We ran DFT-r2SCAN on NpCoBeP2 in No. 119 and found that its magnetic polarization J is 0.60 T and its spin polarization ratio at the Fermi level is -5 %. When TlPu2Cl6 in No. 162 is calculated with r²SCAN+rVV10, the magnetic polarization J is 0.43 T and the spin polarization ratio at the Fermi level is 100 %. When BaCu2MnBr8 in No. 12 is calculated with r²SCAN+U+rVV10, the magnetic polarization J is 0.098 T and the spin polarization ratio at the Fermi level is 100 %. We ran r²SCAN+U+rVV10 on KSrCu2Cl6 in No. 2 and found that its magnetic polarization J is 0.040 T and its spin polarization ratio at the Fermi level is -100 %. When Ta2Mn5AlB2 in No. 127 is calculated with DFT-r2SCAN, the magnetic polarization J is 0.74 T and the spin polarization ratio at the Fermi level is -46 %. We ran r²SCAN+U on Mn3OF5 in Cm and found that its magnetic polarization J is 0.94 T. We ran DFT-r2SCAN on Na3Mn2PuS6 in C2/m and found that its magnetic polarization J is 0.62 T and its spin polarization ratio at the Fermi level is 100 %. We ran r²SCAN+U on Ba2Cr7O14 in No. 166 and found that its magnetic polarization J is 0.79 T and its spin polarization ratio at the Fermi level is 100 %. When Rb2PaBr4Cl2 in No. 12 is calculated with r²SCAN+rVV10, the magnetic polarization J is 0.038 T. When Co2Ir in No. 8 is calculated with DFT-r2SCAN, the magnetic polarization J is 1.38 T and the spin polarization ratio at the Fermi level is -46 %. When Ba2HfIrO6 in No. 225 is calculated with DFT-r2SCAN, the magnetic polarization J is 0.085 T and the spin polarization ratio at the Fermi level is -100 %. When CsPdScCl6 in No. 149 is calculated with r²SCAN+rVV10, the magnetic polarization J is 0.083 T. We ran DFT-r2SCAN on PdPt4Au in No. 123 and found that its magnetic polarization J is 0.14 T and its spin polarization ratio at the Fermi level is -13 %. When Cs2TlV3F12 in No. 2 is calculated with r²SCAN+U, the magnetic polarization J is 0.23 T. We ran DFT-r2SCAN on Y4PdIn in No. 216 and found that its magnetic polarization J is 0.043 T and its spin polarization ratio at the Fermi level is 26 %. When Am3O4Br in No. 63 is calculated with DFT-r2SCAN, the magnetic polarization J is 1.39 T. We ran DFT-r2SCAN on V2FeNi6 in No. 12 and found that its magnetic polarization J is 0.24 T and its spin polarization ratio at the Fermi level is -37 %. When Mn6Co5Ru in Immm is calculated with DFT-r2SCAN, the magnetic polarization J is 1.92 T and the spin polarization ratio at the Fermi level is 83 %. When MnFe4IrSi2 in No. 115 is calculated with DFT-r2SCAN, the magnetic polarization J is 1.49 T and the spin polarization ratio at the Fermi level is -8 %. We ran DFT-r2SCAN on Cu9(PO4)8 in P-1 and found that its magnetic polarization J is 0.060 T and its spin polarization ratio at the Fermi level is 100 %. We ran DFT-r2SCAN on Na4HgF7 in No. 8 and found that its magnetic polarization J is 0.071 T and its spin polarization ratio at the Fermi level is -100 %. When NaPtVO5 in No. 15 is calculated with DFT-r2SCAN, the magnetic polarization J is 0.016 T and the spin polarization ratio at the Fermi level is -43 %. We ran DFT-r2SCAN on Sc6RuPd in I4/mmm and found that its magnetic polarization J is 0.25 T and its spin polarization ratio at the Fermi level is 54 %. When RaVSe3 in No. 36 is calculated with r²SCAN+rVV10, the magnetic polarization J is 0.090 T. We ran r²SCAN+U on CsIn2PuBr6 in No. 1 and found that its magnetic polarization J is 0.14 T. We ran r²SCAN+U+rVV10 on RbIn2CrBr6 in No. 14 and found that its magnetic polarization J is 0.11 T. We ran DFT-r2SCAN on Ba3Cu2Ga4 in P-6m2 and found that its magnetic polarization J is 0.013 T and its spin polarization ratio at the Fermi level is -13 %. We ran DFT-r2SCAN on Ti3Co2Al in No. 123 and found that its magnetic polarization J is 0.38 T and its spin polarization ratio at the Fermi level is 64 %. When RhH2F6 in No. 15 is calculated with r²SCAN+rVV10, the magnetic polarization J is 0.12 T. We ran r²SCAN+U on Li4Ni3Cr3Te2O16 in No. 8 and found that its magnetic polarization J is 0.059 T and its spin polarization ratio at the Fermi level is -10 %. When NiPd12Cu6 in No. 148 is calculated with DFT-r2SCAN, the magnetic polarization J is 0.13 T and the spin polarization ratio at the Fermi level is -37 %. When NpAm6O12 in R-3 is calculated with r²SCAN+U, the magnetic polarization J is 1.50 T and the spin polarization ratio at the Fermi level is 100 %.